Calculated properties

- C10H10Br2Cl4N2O2U (space group C2/m): r2SCAN shifted to the HSE06 gap with spin–orbit coupling photon energy at which the direct absorption coefficient reaches 1 μm⁻¹ 4.23 eV, calculated onset energy in excess of the band gap E_g 0.26 eV, α at 589 nm (direct transitions only) 0.00 per μm, ideal solar conversion efficiency of a 0.5 micron thick PV cell without phonon-assisted absorption 0.0 %